O$_3$SeSr (P2$_1$/c), $\mathrm{Li_{i}}$, optimal growth conditions for forming the defect by r2SCAN+rVV10 with HSE06 band edges (remark: further charges may be stable) -> formation energy with the Fermi level at midgap 1.70 eV
DyLi$_3$Sb$_2$ (P-3m1), $\mathrm{Mg_{Dy}}$, optimal growth conditions for forming the defect by r2SCAN with HSE06 band edges -> formation energy with the Fermi level at midgap 0.44 eV
Sr2(CN2)Cl2 (C2/m), N on Cl's site, in the growth that favours it most by r2SCAN with HSE06 band edges (remark: further charges may be stable) -> formation energy with the Fermi level at midgap 3.31 eV
InAl2P3 (Cc), In on Al's site, site 4a at 0.0 0.25 0.5, in the growth that favours it most by r2SCAN with HSE06 band edges -> formation energy with the Fermi level at midgap 0.07 eV
cubic CdS (F-43m), $\mathrm{Ta_{i}}$, optimal growth conditions for forming the defect by r2SCAN with HSE06 band edges (remark: further charges may be stable) -> formation energy with the Fermi level at midgap 3.14 eV
ordered CdTe$_{0.75}$Se$_{0.25}$ (Pmm2), $\mathrm{Se_{Te}}$, Wyckoff position 2g (0, 0.26, 0.76), chemical potential limit giving the lowest defect formation energy by r2SCAN+rVV10 with HSE06 band edges -> formation energy with the Fermi level at midgap 0.04 eV
zinc-blende AlP, $\mathrm{Va_{Al}}$, optimal growth conditions for forming the defect by r2SCAN with HSE06 band edges (remark: further charges may be stable) -> formation energy with the Fermi level at midgap 3.78 eV
BaTi5O11 (P21/c), K on Ba's site, in the growth that favours it most by r2SCAN with HSE06 band edges -> formation energy with the Fermi level at midgap 0.77 eV
CsHoTe$_3$Zn (Cmcm), $\mathrm{Ba_{Cs}}$, optimal growth conditions for forming the defect by r2SCAN+rVV10 with HSE06 band edges -> formation energy with the Fermi level at midgap 0.61 eV
Mg$_2$O$_8$Ti$_3$ (P6$_3$mc), $\mathrm{Mg_{i}}$, optimal growth conditions for forming the defect by r2SCAN with HSE06 band edges (remark: further charges may be stable) -> formation energy with the Fermi level at midgap -2.39 eV
CdIn$_4$P$_4$Se (R3m), $\mathrm{N_{Se}}$, optimal growth conditions for forming the defect by r2SCAN+rVV10 with HSE06 band edges -> formation energy with the Fermi level at midgap 2.14 eV
β-Al$_2$Ca$_3$N$_4$, $\mathrm{Al_{Ca}}$, lattice site 4e (0, 0.1, 0.25), growth environment where the defect forms most readily by r2SCAN with HSE06 band edges -> formation energy with the Fermi level at midgap 1.87 eV